DFT results

Formula & Space group & Theory & Result \\
\hline
tantalum niobium nitride Ta₅NbN₆ & Imm2 & DFT-PBEsol & volume of the unit cell (Z = 2) 269.0 Å³ \\
SeTe₃Ti & Ama2 & DFT-r2SCAN & unit cell volume (Z = 4) 567.7 Å³ \\